Al₂Ge₂O₇ (110) in C2/c, outermost layer a half layer of Ge₂O₂, subsurface O, from the bulk band edges
functional: hybrid DFT (HSE06)
surface electron affinity: 3.12 eV

SrCrP₂O₇ (001) in P2₁/c, outermost layer O, subsurface Sr, from the bulk band edges
functional: r²SCAN+U
surface electron affinity: 1.88 eV

BaGe₂ (100) in Pnma, outermost layer Ba, subsurface Ge, from the bulk band edges
functional: hybrid DFT (HSE06)
surface electron affinity: 1.92 eV

BaMnP₂O₇ (010) in P1̄, outermost layer 2 O, subsurface Mn, from the bulk band edges
functional: hybrid DFT (HSE06)
surface electron affinity: 1.21 eV

anticotunnite Li₂O (001), slab thickness = 8.7 Å
functional: rev-vdW-DF2
surface electron affinity: 1.51 eV

ZrVO4 in P2/c, (010) surface, ending in 2 O over Zr, from the bulk band edges
functional: hybrid DFT (HSE06)
surface electron affinity: 4.59 eV

InGaAsSb (110) in P222₁, slab thickness = 8.6 Å
functional: DFT-PBEsol
surface electron affinity: 3.86 eV

CaAl2Si2-type BaMg₂As₂ (0001) in P3̄m1, outermost layer a half layer of Ba, subsurface As, from the bulk band edges
functional: r²SCAN+rVV10
remark: The ionisation energy lies outside the usual range, so it may be wrong
surface electron affinity: 0.23 eV